First-principles data

La3AgSnSe7 (P63) by r2SCAN+rVV10 => dω/dP of the highest-frequency phonon 3.4 cm-1/GPa, mode Grüneisen parameter γ(ω_max) 0.71, minimum mode Grüneisen parameter γ_min (ω ≥ 50 cm-1) 0.5, B 56 GPa
orthorhombic CaS4Y2 (Pnma, orthorhombic) by r²SCAN => dω/dP of the highest-frequency phonon 5.2 cm-1/GPa, mode Grüneisen parameter γ(ω_max) 1.01, minimum mode Grüneisen parameter γ_min (ω ≥ 50 cm-1) -0.9, B 66 GPa